Computed values

[r2SCAN] Ga3Al3PAs5 (P1), point defect S_{As} (site 2 of 5), 1 in 10: lattice constant a = 3.990 Å, lattice constant b = 6.884 Å, lattice constant c = 10.52 Å, mean distance from the doped site to its 4 nearest neighbours = 2.466 Å, change in volume per atom = -0.402 %
[r2SCAN] zircon-type hafnium(IV) silicate, point defect Cd_{Hf}, 1 in 6: lattice constant a = 6.584 Å, lattice constant c = 6.025 Å, mean distance from the doped site to its 8 nearest neighbours = 2.317 Å, change in volume per atom = 1.874 %